DFT results

| Compound | Space group | Case | Method | Result |
|---|---|---|---|---|
| WNb6TaC4 | P3m1, No. 156 | - | PBEsol+DMFT | linear specific heat coefficient γ 7.97 mJ/(mol K²) |
| SnY6Se2S3 | C2/m, No. 12 | - | r2SCAN | energy above hull (E_hull) 38 meV per atom; E_coh per atom 5.43 eV/atom; electronic density of states at the Fermi level N(EF) 0.31 per eV per atom; unrenormalised electronic heat capacity coefficient 8.8 mJ/(mol K²); ρ 5.32 g/cc; energy of formation including the spin-orbit interaction -1.942 eV/atom |
| InFeLa | C2/m, No. 12 | - | r2SCAN | energy above hull (E_hull) 234 meV per atom; E_coh per atom 3.87 eV/atom; electronic density of states at the Fermi level N(EF) 0.41 per eV per atom; unrenormalised electronic heat capacity coefficient 2.88 mJ/(mol K²); ρ 7.11 g/cc |
| CoAu2AgIn | P3m1 | (11-20) surface, 4.3 Å film | PBEsol+DMFT | linear specific heat coefficient γ 18.890 mJ/(mol K²) |
| FeMnCr2 | F-43m, No. 216 | - | r2SCAN | energy above hull (E_hull) 175 meV per atom; E_coh per atom 3.54 eV/atom; electronic density of states at the Fermi level N(EF) 0.74 per eV per atom; unrenormalised electronic heat capacity coefficient 6.96 mJ/(mol K²); ρ 7.09 g/cc |
| SnONH | C2/m, No. 12 | - | r2SCAN+rVV10, quasi-harmonic to first order, at constant pressure, with the electrons' part, if any | CP (r²SCAN, T = 300 K) 59.6 J/(mol K) |
| Zn3Ni4Cr | P4/mmm, No. 123 | - | r2SCAN | energy above hull (E_hull) 13 meV per atom; E_coh per atom 3.49 eV/atom; electronic density of states at the Fermi level N(EF) 0.55 per eV per atom; unrenormalised electronic heat capacity coefficient 10.40 mJ/(mol K²); ρ 8.63 g/cc |
| PdLaP | P63/mmc, No. 194 | - | r2SCAN | energy above hull (E_hull) 0.0 meV per atom; E_coh per atom 5.24 eV/atom; electronic density of states at the Fermi level N(EF) 0.17 per eV per atom; unrenormalised electronic heat capacity coefficient 1.20 mJ/(mol K²); ρ 7.24 g/cc |
| Rh4NdB4 | P42/nmc, No. 137 | - | r2SCAN | vibrational contribution to the entropy at 50 K 16.2 J/(mol K); vibrational contribution to the entropy at 100 K 63.0 J/(mol K); vibrational contribution to the entropy at 200 K 150.3 J/(mol K); vibrational contribution to the entropy at 298 K 219.6 J/(mol K); vibrational contribution to the entropy at 600 K 361.8 J/(mol K); vibrational contribution to the entropy at 1000 K 472.5 J/(mol K) |
| Zn4AuCu5 | P4/mmm, No. 123 | - | r2SCAN | energy above hull (E_hull) 25 meV per atom; E_coh per atom 2.97 eV/atom; electronic density of states at the Fermi level N(EF) 0.25 per eV per atom; unrenormalised electronic heat capacity coefficient 5.8 mJ/(mol K²); ρ 10.03 g/cc; energy of formation including the spin-orbit interaction -0.098 eV/atom |
| Zn4Au3Mg | Immm, No. 71 | - | r2SCAN | energy above hull (E_hull) 33 meV per atom; E_coh per atom 2.51 eV/atom; electronic density of states at the Fermi level N(EF) 0.23 per eV per atom; unrenormalised electronic heat capacity coefficient 4.32 mJ/(mol K²); ρ 11.57 g/cc; energy of formation including the spin-orbit interaction -0.283 eV/atom |
| Mn4GeP | Pnma, No. 62 | - | r2SCAN | energy above hull (E_hull) 4 meV per atom; E_coh per atom 3.75 eV/atom; electronic density of states at the Fermi level N(EF) 0.30 per eV per atom; unrenormalised electronic heat capacity coefficient 4.32 mJ/(mol K²); ρ 6.47 g/cc |